## Cs13Nb2In6As10 (space group P-1)
r2SCAN+rVV10 results
effective density of states in the valence band at 300 K: 1.6e+20 cm⁻³
valence-band separation Ev1 − Ev2 within the VBM spin channel: 0.93 eV
energy separation between the spin-up and spin-down valence-band maxima: 0.98 eV

## monoclinic K2Cr2UTe6 (space group #12)
r2SCAN+rVV10 results
effective density of states in the valence band at 300 K: 7.7e+19 cm⁻³
valence-band separation Ev1 − Ev2 within the VBM spin channel: 0.13 eV
energy separation between the spin-up and spin-down valence-band maxima: 0.09 eV

## K4AgMg3F12 (space group Im-3m)
r²SCAN results
effective density of states in the valence band at 300 K: 9.8e+20 cm⁻³
valence-band separation Ev1 − Ev2 within the VBM spin channel: 1.29 eV
energy separation between the spin-up and spin-down valence-band maxima: 0.39 eV

## triclinic C18H20CuN6O10 (space group #2)
r2SCAN+rVV10 results
effective density of states in the valence band at 300 K: 3.9e+20 cm⁻³
valence-band separation Ev1 − Ev2 within the VBM spin channel: 0.68 eV
energy separation between the spin-up and spin-down valence-band maxima: 0.39 eV

## triclinic Cu5Sc5O13 (space group #1)
r²SCAN results
effective density of states in the valence band at 300 K: 6e+19 cm⁻³
valence-band separation Ev1 − Ev2 within the VBM spin channel: 0.29 eV
energy separation between the spin-up and spin-down valence-band maxima: 0.53 eV

## monoclinic CsNiAsF6 (space group #5)
r2SCAN+U results
effective density of states in the valence band at 300 K: 5.1e+20 cm⁻³
valence-band separation Ev1 − Ev2 within the VBM spin channel: 0.59 eV
energy separation between the spin-up and spin-down valence-band maxima: 0.14 eV

## orthorhombic MgCrF5 (space group #19)
r2SCAN+U results
effective density of states in the valence band at 300 K: 2.3e+21 cm⁻³
valence-band separation Ev1 − Ev2 within the VBM spin channel: 0.00 eV
energy separation between the spin-up and spin-down valence-band maxima: 1.97 eV

## Rb4YNp3S8 (space group R-3m)
r2SCAN+rVV10 results
effective density of states in the valence band at 300 K: 7e+19 cm⁻³
valence-band separation Ev1 − Ev2 within the VBM spin channel: 0.00 eV
energy separation between the spin-up and spin-down valence-band maxima: 2.18 eV

## C11H9CeN2O7 (space group P-1)
r2SCAN+rVV10 results
effective density of states in the valence band at 300 K: 2.3e+21 cm⁻³
valence-band separation Ev1 − Ev2 within the VBM spin channel: 0.00 eV
energy separation between the spin-up and spin-down valence-band maxima: 2.60 eV

## Rb3K3MnBr8 (space group R-3m)
r2SCAN+U+rVV10 results
effective density of states in the valence band at 300 K: 7.1e+20 cm⁻³
valence-band separation Ev1 − Ev2 within the VBM spin channel: 0.00 eV
energy separation between the spin-up and spin-down valence-band maxima: 0.62 eV

## monoclinic Mn5Cr3O16 (space group #8)
r2SCAN+U results
effective density of states in the valence band at 300 K: 8.4e+19 cm⁻³
valence-band separation Ev1 − Ev2 within the VBM spin channel: 0.33 eV
energy separation between the spin-up and spin-down valence-band maxima: 1.08 eV

## monoclinic C4H8CuN2O4 (space group #14)
r2SCAN+rVV10 results
effective density of states in the valence band at 300 K: 3.1e+20 cm⁻³
valence-band separation Ev1 − Ev2 within the VBM spin channel: 0.01 eV
energy separation between the spin-up and spin-down valence-band maxima: 0.08 eV